Formula; Functional; γ [mJ/(mol K²)]
antiperovskite Co3CuN; PBEsol+DMFT; 112.00